Computed values

With PBE+U, we obtain for the (010) surface of ZrTiO4 in P21212 (12.8 Å film) a CBM depth below vacuum of 3.67 eV.
With HSE06@PBE, we obtain for the (100) surface of NaN3 in C2/m (8.9 Å film) a CBM depth below vacuum of 0.89 eV.
Calculations on a (110)-oriented surface of zinc-blende GaP in F-43m (film thickness 7.7 Å) with PBE+D3(BJ) yield a CBM depth below vacuum of 4.05 eV. In experiments on it, the surface electron affinity is 3.45 eV (single crystal, (110) face, cleaved surface, approximate preliminary value, photoemission).
With PBE+D3(BJ), we obtain for a two-dimensional (2D) nanosheet of ZrSnS4 in P2/m (1 layer thick) a CBM depth below vacuum of 6.24 eV.
With PBEsol, we obtain for a (11-20)-oriented surface of CuPt-ordered InAlP2 (film thickness 4.0 Å) a CBM depth below vacuum of 3.77 eV.
With HSE06@PBE, we obtain for the (100) surface of Zn2SeTe in Pmn21 (4.1 Å film) a CBM depth below vacuum of 2.74 eV.
With r2SCAN, we obtain for a two-dimensional (2D) nanosheet of BaSiCS (remark: doubtful) a CBM depth below vacuum of 5.03 eV.
Calculations on a two-dimensional (2D) nanosheet of 1T-HfSe2 in P-3m1 (2 monolayers) with r²SCAN+rVV10 yield a CBM depth below vacuum of 5.06 eV.
With PBE+D3(BJ), we obtain for a (100) film of Mg2Ge3O8 (about 10 Å thick (on the ordered crystal's own axes)) a CBM depth below vacuum of 2.30 eV.
Calculations on a (101)-oriented surface of tetragonal GeO2 (film thickness 12.1 Å) with r2SCAN yield a CBM depth below vacuum of 5.15 eV.
With HSE06@PBE, we obtain for the (10-10) surface of GaF3 in R-3c (5.7 Å film) a CBM depth below vacuum of 5.61 eV.